r²SCAN predicts that Pd14InSb in No. 123 has a volume-normalised absorption cross-section of a small spherical particle in water over 400–700 nm of 18 μm²/μm³ and a volume-normalised absorption cross-section of a small spherical particle in water over 700–1350 nm of 4.0 μm²/μm³.